formula; symmetry; functional; remark; result
tetragonal arsenic anhydride; -; DFT (r2SCAN); -; net magnetic moment 0.00 μB/formula unit
intermetallic Ti₄CrCu₃; P4/mmm; DFT-PBEsol; another spin order may be lower; net magnetisation per formula unit 1.62 Bohr magnetons
lepidocrocite-type vanadium(III) oxide hydroxide; Cmc2₁; r2SCAN+D4; -; total magnetic moment per formula unit 0.00 μB
C₁₄H₁₁EuN₂O₁₁; P1̄; r2SCAN+rVV10; -; magnetic moment 6.00 μB/formula unit
Fe5CoGe6; P2/m; DFT (r2SCAN); -; total magnetic moment 0.00 μB/formula unit
strontium mercury hafnium oxide (Sr₁₆HgHf₇O₃₂); P2/m; DFT (r2SCAN); -; magnetic moment per formula unit 0.00 μB
cubic BaSnO3; Pm-3m; hybrid DFT (HSE06); -; net magnetic moment 0.00 μB per formula unit
intermetallic ScTi₃; Pmm2; DFT (r2SCAN); -; magnetic moment per formula unit 0.00 μB
platinum telluride (Pt₃₃Te₃₁); R3m; r2SCAN+rVV10; -; magnetic moment per formula unit 0.00 μB
TiSe₃ (titanium triselenide); P2₁/m; r2SCAN+rVV10; -; total magnetic moment 0.00 μB/formula unit
intermetallic Ni₅IrPt₆; Immm; DFT (r2SCAN); -; total magnetic moment 7.16 μB per formula unit
Ni₂Mn₂SiAs; P6̄; DFT (r2SCAN); -; total spin moment 0.00 μB/formula unit
silver chromium tin sulfide (AgCrSnS₄); Imma; DFT (r2SCAN); -; magnetic moment 0.00 μB per formula unit
yttrium gallium oxide (Y₃GaO₆); Cmc2₁; hybrid DFT (HSE06); -; magnetic moment per formula unit 0.00 μB
intermetallic Ti₂OsAl; Pmma; DFT (r2SCAN); -; total magnetic moment 0.00 μB per formula unit
rhodium silicide (Rh₃Si₇); Im3̄m; DFT (r2SCAN); -; magnetic moment per formula unit 0.00 μB
V2W; Fd-3m; DFT (r2SCAN); -; total spin moment 0.00 μB per formula unit
RuAsP; P2/m; r2SCAN+rVV10; -; total magnetic moment 0.00 μB/formula unit
intermetallic Y₃Ag₄Sn₄; Immm; DFT (r2SCAN); -; total spin moment per formula unit 0.00 μB
intermetallic VCrNi₄; Pmmm; DFT (r2SCAN); -; magnetic moment 0.00 μB/formula unit
HgO₂ (mercuric peroxide); Pnnm; DFT (r2SCAN); -; total spin moment per formula unit 0.00 μB
Tl₃InP₄O₁₆; P2/m; r2SCAN+rVV10; -; total spin moment 0.00 μB per formula unit
ThLa₂O₃I₃; C2/m; r2SCAN+rVV10; -; net moment 0.61 μB/formula unit
Hg₄Te₃S; P4̄m2; DFT (r2SCAN); -; magnetic moment 0.00 μB per formula unit
SrPH; P2₁/m; HSEsol; -; net magnetisation per formula unit 0.00 Bohr magnetons
Fe2GeS4; I-42m; DFT (r2SCAN); -; total spin moment per formula unit 0.00 μB
yttrium molybdenum oxide (Y₂MoO₅); P4/m; DFT (r2SCAN); -; net moment 0.00 μB/formula unit
intermetallic RhHgTl₃; Pm3̄m; r2SCAN+rVV10; -; total magnetic moment per formula unit 0.00 μB
intermetallic MnNi₅Ga₂; Fmmm; DFT-PBEsol; another spin order may be lower; net moment 4.03 μB/formula unit
intermetallic MnPt₄Ni₅; P4/m; DFT-PBEsol; doubtful; magnetic moment 0.00 μB per formula unit
MgB₂O₄ (magnesium metaborate); C2/c; hybrid DFT (HSE06); -; net moment per formula unit 0.00 μB
La₃SbN₂; Pmmn; r2SCAN+rVV10; -; magnetic moment 0.00 μB per formula unit